Simulation summary

| Crystal | Space group | Theory | Energy separation between the two highest valence bands [eV] |
|---|---|---|---|
| C13H9N2O3ReS | #2 | r²SCAN+rVV10 | 0.00 |
| Mg3TeO6 | R-3 | DFT (r2SCAN) | 0.12 |
| C12H19Ga | #2 | r²SCAN+rVV10 | 0.06 |
| Na5LiBr6 | C2/m | r²SCAN+rVV10 | 0.00 |
| Cd1 P1 Rb1 | #194 | r²SCAN+rVV10 | 0.00 |
| ordered ZnSn0.5Si0.5P2 | #82 | DFT (r2SCAN) | 0.00 |
| Bi2 Ca2 Se5 | #164 | r²SCAN+rVV10 | 0.64 |
| Ag2 Cu1 Ta1 Te4 | #111 | r²SCAN+rVV10 | 0.05 |
| C28H20N2O4 | #2 | r²SCAN+rVV10 | 0.16 |
| Hg1 La1 Rb1 Te3 | #63 | r²SCAN+rVV10 | 0.03 |
| Ca2 N4 Os1 | #4 | DFT (r2SCAN) | 0.00 |
| Cs1 Nb1 Se4 Sr1 | #11 | r²SCAN+rVV10 | 0.01 |